First-principles data

Crystal; Space group; Functional; Magnetisation [T]; Spin polarisation at Fermi level [%]
NiRhPd2 intermetallic; Cm; r2SCAN; 0.56; -50